First-principles data

compound & space group & system & theory & remark & result \\
\hline
Ba3Ga2Sb4 & C2/m & - & HSE06 + SOC & - & undoped Seebeck coefficient (600 K) -4 μV/K \\
monoclinic InNp2F8 & C2/m, monoclinic & - & r2SCAN+U & - & formation energy -3.63 eV per atom \\
Li2BrI & Cm & Se substituting for Br (site 1 of 2), 1 in 12 & DFT-HSE06 & - & lattice constant a 14.46 Å; lattice constant b 4.373 Å; lattice constant c 7.429 Å; mean distance from the doped site to its 4 nearest neighbours 2.607 Å; change in volume per atom 0.023 % \\
orthorhombic Ti6Co5Ir & Immm, orthorhombic & +2% [010] uniaxial strain, lateral dimensions fixed & DFT-HSE06 & - & net magnetic moment 0.45 μB per atom \\
monoclinic Zn3Ga7 & C2/m, monoclinic & - & DFT-r2SCAN & - & width of hyperbolic range 0.00 eV; mean interband ε2 from 800 to 2500 nm 86 \\
P4/mmm TiAl(001) on R3m InSe(0001), fit 2 & - & - & r2SCAN+rVV10 with HSE06 band edges & this method failed a lab check: a barrier's change between two metals on one substrate & electron barrier 0.580 eV; hole barrier 0.544 eV \\
EuAl2S4 & Cccm & - & DFT-r2SCAN & - & volume 23.1 Å³ per atom \\
orthorhombic Ca4AuN2 & Cmcm, orthorhombic & - & DFT-r2SCAN & - & mean Bader charge (Ca) 1.37 e; mean Bader charge (Au) -1.47 e; mean Bader charge (N) -2.01 e \\
trigonal Ti5MoAl2C4 & P3m1, trigonal & - & DFT-r2SCAN & - & density 4.836 g/cm³; mean distance to the nearest neighbour 2.220 Å; lattice constant a 3.057 Å; lattice constant c 18.55 Å; mean distance from the Mo site to its 3 nearest neighbours 2.103 Å \\
Hg0.5625Mg0.4375S/Hg0.3125Zn0.6875Se0.6875Te0.3125 on InP(001) & - & - & HSE06 + SOC & - & electron barrier from the first layer into the second 0.250 eV; hole barrier from the first layer into the second -0.970 eV; calculated first layer's gap 1.735 eV; calculated second layer's gap 1.015 eV \\
orthorhombic hafnium oxide & Pmn2_1, orthorhombic & - & DFT-r2SCAN & - & mean on site force constant (Hf) 365 N/m; mean on site force constant (O) 230 N/m \\
ε-dititanium nitride & P4_2/mnm, tetragonal & biaxial ε∥ = -2%, (110) plane & DFT-HSE06 & - & lowest optical phonon at the zone centre (negative if imaginary) 59.88 cm⁻¹ \\
Zn2P2S6 & R-3 & - & r2SCAN+rVV10 & - & vibrational free energy (50 K) 47 meV/atom; vibrational free energy (100 K) 44 meV/atom; vibrational free energy (200 K) 29 meV/atom; vibrational free energy (298 K) 5 meV/atom; vibrational free energy (600 K) -109 meV/atom; vibrational free energy (1000 K) -317 meV/atom \\
HfFeRhGa & F-43m & - & DFT-r2SCAN & - & plasma frequency 1.06 eV; rms Fermi velocity 2.50 ×10⁵ m/s; resistivity times mean free path 137 ×10⁻¹⁶ Ω m² \\
cubic MgAl2O4(100)/tetragonal ZrO2(001) junction & - & - & r2SCAN+rVV10 & - & shortest distance across 1.81 Å \\
Ba2Pd5Ge3 & Ibam & - & DFT-r2SCAN & - & plasma frequency 3.05 eV; rms Fermi velocity 3.59 ×10⁵ m/s; resistivity times mean free path 21.1 ×10⁻¹⁶ Ω m²; lowest plasma frequency 2.60 eV; highest plasma frequency 3.70 eV; resistivity times mean free path along best axis 14.7 ×10⁻¹⁶ Ω m² \\
amorphous B0.29C0.65N0.06 (2.743 g/cc) & - & - & r2SCAN+rVV10 & a learned potential made the glass & Cahill-Pohl minimum thermal conductivity at 300 K 1.9 W/(m K); Cahill-Pohl minimum thermal conductivity at high temperature 4.5 W/(m K); longitudinal speed of sound 13.7 km/s; transverse speed of sound 7.99 km/s \\
tetragonal BaPd2InAl(100) surface & P4/nmm, tetragonal & 6.8 Å thick & DFT-PBEsol & - & surface energy 0.86 J/m² \\
monoclinic MgGaO(PO4) & C2/c, monoclinic & - & DFT-r2SCAN & - & bulk modulus 164 GPa \\
amorphous Si53La30Hf17 oxide & - & - & r2SCAN+rVV10 & a learned potential made the glass & Cahill-Pohl minimum thermal conductivity at 300 K 0.84 W/(m K); Cahill-Pohl minimum thermal conductivity at high temperature 0.92 W/(m K); longitudinal speed of sound 4.64 km/s; transverse speed of sound 2.52 km/s \\
orthorhombic SnGeTe2(001) surface & Pnma, orthorhombic & Ge-terminated, with Te beneath, from the bulk band edges & DFT-HSE06 & - & surface electron affinity 4.07 eV \\
tetragonal Sc2MoO6 & P4_2/mnm, tetragonal & - & DFT-HSE06 & - & net magnetic moment 0.00 μB per atom \\
orthorhombic LaRh2Pd3 & Cmmm, orthorhombic & - & DFT-r2SCAN & - & mean Bader basin volume (La) 20.4 Å³; mean Bader basin volume (Rh) 17.9 Å³; mean Bader basin volume (Pd) 17.1 Å³ \\
hexagonal Mg3Pd(11-20) surface & P6_3/mmc, hexagonal & 11.5 Å thick & DFT-r2SCAN & doubtful & density of states within about 0.2 eV of the Fermi level 0.499 states/eV per atom \\
orthorhombic MgPH & Ama2, orthorhombic & - & a search for surface states (r2SCAN) & may differ on a face or cut of like energy; a learned potential puts a cut that couldn't be used 0.07 J/m² lower & calculated part of the gap that surface states fill 0.00 eV; calculated reach of filled surface states into the gap 0.00 eV; calculated reach of empty surface states into the gap 0.00 eV \\
YScO3 & Ibca & interstitial Sc & DD-RSH-CAM & further charges may be stable & zero phonon line (hole capture at charge +2) 5.30 eV; relaxation energy (hole capture at charge +2) 0.98 eV; mean phonon energy (hole capture at charge +2) 66 meV; lower bound on the Huang Rhys factor (hole capture at charge +2) 14.9; classical barrier to nonradiative capture (hole capture at charge +2) 4.74 eV; emission peak if radiative (hole capture at charge +2) 4.31 eV \\
C14H11Cl2NO & P-1 & - & r2SCAN+rVV10 & - & field gradient Vzz (O) -17.1 ×10²¹ V/m²; field gradient's asymmetry (O) 0.20; quadrupole coupling size (O) 10.6 MHz; highest NQR line (O) 3.15 MHz; field gradient Vzz (N) -10.4 ×10²¹ V/m²; field gradient's asymmetry (N) 0.21 \\
gallium nitride & - & bromine-for-nitrogen substitution, at the allowed chemical potentials that minimize its formation energy & r2SCAN with HSE06 band edges & further charges may be stable & formation energy with Fermi level in mid gap 2.99 eV \\
monoclinic YBiO4 & P2_1/c, monoclinic & - & r2SCAN + SOC & The undoped crystal's own electrons and holes change the coefficient by 10 μV/K or more up to 10¹⁸ per cm³ at 900 K, and the second set's often at heavier doping and lower temperature too. Those values hang on the gap, and on giving electrons and holes the same relaxation time. r2SCAN usually makes a gap too narrow. HSE06 gives these bands a gap of 2.29 eV; The holes are so heavy that they may hop rather than move in bands, which the calculation assumes & undoped conductivity over relaxation time (best conducting, 900 K) 0.0024 ×10¹⁸ per Ω m s; undoped conductivity over relaxation time (second, 900 K) 0.0020 ×10¹⁸ per Ω m s; undoped conductivity over relaxation time (third, 900 K) 0.0017 ×10¹⁸ per Ω m s \\
orthorhombic dicalcium ruthenate(001) surface & Pbca, orthorhombic & O-terminated, with Ca beneath & DFT-r2SCAN & - & moment within spheres of topmost atoms (Ru) 1.07 μB \\
tetragonal YSi2TaSe8 & I-4m2, tetragonal & - & DFT-PBEsol & doubtful: the gap is so narrow that the bands may be inverted & mean electron effective mass 0.18 electron masses \\
RuPd5 & C2/m & - & DFT-PBEsol & - & density of states within about 0.2 eV of the Fermi level 1.611 states/eV per atom \\